{"formula": "CsLiCu₂Cl₄", "sg": "I222, orthorhombic", "xc": "r2SCAN+rVV10", "E_hull [meV per atom]": 56, "energy of cohesion [eV per atom]": 3.39, "crystallographic density D_x [g cm⁻³]": 3.19}
{"formula": "tetragonal Sr₄P₂O(001)/tetragonal PtS(101) stack", "xc": "r2SCAN+rVV10", "work of separation per unit area [J m-2]": 1.31, "shortest film–substrate distance [Å]": 2.51, "dipole potential step across the interface [eV]": -2.34}
{"formula": "ZrTa3Co2", "sg": "Fmm2", "xc": "r2SCAN meta-GGA", "Zr-4d N(E_F) per eV per Zr atom": 0.77, "Ta-5d N(E_F) per eV per Ta atom": 0.82, "Co-3d N(E_F) per eV per Co atom": 0.65}
{"formula": "Sc₂VO₄(AsO₄)", "sg": "I4̄m2, tetragonal", "xc": "r2SCAN meta-GGA", "remark": "signs depend on the cell's orientation", "nonlinear optical coefficient d31 [pm/V]": 1.26}
{"formula": "CsY5Te8", "sg": "C2/m", "xc": "r2SCAN+rVV10", "occupied Te 5p band centre relative to the VBM [eV]": -1.85}
{"formula": "HfTiSSe₃", "sg": "Pm, monoclinic", "case": "atomically thin sheet, 2-layer", "xc": "HSE06+D3(BJ)", "remark": "doubtful: this k-mesh is coarse for a metal", "surface ionization energy [eV]": 5.87}
{"formula": "Ag₂HgSnTe₃S", "sg": "Cm, monoclinic", "xc": "HSE06 + spin-orbit coupling", "intrinsic conductivity per unit relaxation time (σ/τ) along the best-conducting principal axis at T = 300 K [×10¹⁸ per Ω m s]": 0.00019, "intrinsic conductivity per unit relaxation time (σ/τ) along the best-conducting principal axis at T = 600 K [×10¹⁸ per Ω m s]": 0.037, "intrinsic conductivity per unit relaxation time (σ/τ) along the best-conducting principal axis at T = 900 K [×10¹⁸ per Ω m s]": 0.30, "undoped σ/τ along the second-best conducting axis at 300 K [×10¹⁸ per Ω m s]": 0.00016, "undoped σ/τ along the second-best conducting axis at 600 K [×10¹⁸ per Ω m s]": 0.034, "undoped σ/τ along the second-best conducting axis at 900 K [×10¹⁸ per Ω m s]": 0.28}
{"formula": "HfCoZn", "sg": "Cmcm", "xc": "r2SCAN meta-GGA", "optical absorption per unit volume of a small spherical particle in water between 400 and 700 nm [μm²/μm³]": 13, "optical absorption per unit volume of a small spherical particle in water between 700 and 1350 nm [μm²/μm³]": 5.7}